[HSE06 + SOC] Ga2SbAs (space group I-42d): undoped Seebeck coefficient (600 K) = -579 μV/K, undoped Seebeck coefficient (900 K) = -396 μV/K
[r2SCAN + SOC] hexagonal Li2Pd (space group #191) (remark: The undoped crystal's own electrons and holes change the coefficient by 10 μV/K or more up to 10²¹ per cm³ at 300 K, up to 10²¹ at 600 K and up to 10²¹ at 900 K, and the second set's often at heavier doping and lower temperature too. Those values, of which some even have their sign reversed, hang on the overlap, and on giving electrons and holes the same relaxation time. HSE06 gives these bands no gap): undoped Seebeck coefficient (a, 300 K) = -7 μV/K, undoped Seebeck coefficient (a, 600 K) = -15 μV/K, undoped Seebeck coefficient (a, 900 K) = -22 μV/K, undoped Seebeck coefficient (c, 300 K) = -1 μV/K, undoped Seebeck coefficient (c, 600 K) = -2 μV/K, undoped Seebeck coefficient (c, 900 K) = -3 μV/K
[HSE06 + SOC] monoclinic BaAg2SnSe2S2 (space group #5): undoped Seebeck coefficient (600 K) = -157 μV/K, undoped Seebeck coefficient (900 K) = -78 μV/K
[r2SCAN + SOC] monoclinic KBiP2S6 (space group #4): undoped Seebeck coefficient (best conducting, 900 K) = -668 μV/K, undoped Seebeck coefficient (second, 900 K) = -108 μV/K, undoped Seebeck coefficient (third, 900 K) = 873 μV/K
[HSE06 + SOC] BaInGeF (space group P4/nmm): undoped Seebeck coefficient (a, 600 K) = 5 μV/K, undoped Seebeck coefficient (a, 900 K) = 14 μV/K
[r2SCAN + SOC] KCuO (space group I4/mmm) (remark: The undoped crystal's own electrons and holes change the coefficient by 10 μV/K or more up to 10¹⁸ per cm³ at 900 K, and the second set's often at heavier doping and lower temperature too. Those values hang on the gap, and on giving electrons and holes the same relaxation time. r2SCAN usually makes a gap too narrow; The holes are so heavy that they may hop rather than move in bands, which the calculation assumes): undoped Seebeck coefficient (a, 900 K) = -963 μV/K, undoped Seebeck coefficient (c, 900 K) = -287 μV/K
[r2SCAN + SOC] MgCd4Te5 (space group I-4m2): undoped Seebeck coefficient (a, 900 K) = -469 μV/K, undoped Seebeck coefficient (c, 900 K) = -576 μV/K
[r2SCAN + SOC] LaTiO2N (space group I212121): undoped Seebeck coefficient (a, 900 K) = -271 μV/K, undoped Seebeck coefficient (b, 900 K) = 125 μV/K, undoped Seebeck coefficient (c, 900 K) = -1128 μV/K